When Ba2AgIn3Ge4 (P-4m2) is calculated with r2SCAN, the energy above hull is 64 meV/atom, the cohesive energy is 3.34 eV/atom, the states at Fermi level is 0.34 per eV per atom, the unenhanced Sommerfeld coefficient is 8.0 mJ/(mol K²) and the density is 6.52 g/cm³.
When O12 Si3 W2 (C2/c, no. 15) is calculated with a learned potential, harmonic, on a structure that the potential relaxed and DFT didn't, the ratio of the lowest phonon gap's upper edge to its lower (1 if there is no gap) by a learned potential is 1.03, the zero-point energy by a learned potential is 93.4 meV per atom and the vibrational entropy at 298 K by a learned potential is 260 J/(mol K).
When Al2 Hf1 Pd8 (Immm, no. 71) is calculated with r2SCAN, the energy above hull is 55 meV/atom, the cohesive energy is 4.95 eV/atom, the states at Fermi level is 0.33 per eV per atom, the unenhanced Sommerfeld coefficient is 8.7 mJ/(mol K²), the density is 10.62 g/cm³ and the formation energy with spin-orbit coupling is -0.732 eV/atom.
We ran r2SCAN on H4 Rh1 Th1 (P21/m, no. 11) and found that its energy above hull is 0.0 meV/atom, its cohesive energy is 3.97 eV/atom, its states at Fermi level is 0.20 per eV per atom, its unenhanced Sommerfeld coefficient is 2.76 mJ/(mol K²), its density is 9.26 g/cm³ and its formation energy with spin-orbit coupling is -0.517 eV/atom.
We ran r2SCAN on Sc2Zr4Ga3N3 (C2/c) and found that its energy above hull is 125 meV/atom, its cohesive energy is 5.78 eV/atom, its states at Fermi level is 0.25 per eV per atom, its unenhanced Sommerfeld coefficient is 7.1 mJ/(mol K²) and its density is 6.10 g/cm³.
We ran r2SCAN on C1 Ca1 Ni1 Rh2 (P4/mmm, no. 123) and found that its energy above hull is 40 meV/atom, its cohesive energy is 5.27 eV/atom, its states at Fermi level is 0.13 per eV per atom, its unenhanced Sommerfeld coefficient is 1.55 mJ/(mol K²) and its density is 7.86 g/cm³.
When Mn1 O3 S1 Sr2 (P4/nmm, no. 129) is calculated with r2SCAN, the energy above hull is 121 meV/atom, the cohesive energy is 5.08 eV/atom, the states at Fermi level is 0.14 per eV per atom, the unenhanced Sommerfeld coefficient is 2.31 mJ/(mol K²) and the density is 4.92 g/cm³.
When Ge2 Mg1 O6 Sr1 (C2/c, no. 15) is calculated with r2SCAN, the isochoric heat capacity (50 K) is 25 J/(mol K), the isochoric heat capacity (100 K) is 75 J/(mol K), the isochoric heat capacity (200 K) is 147 J/(mol K), the isochoric heat capacity (298 K) is 185 J/(mol K), the isochoric heat capacity (600 K) is 228 J/(mol K) and the isochoric heat capacity (1000 K) is 241 J/(mol K).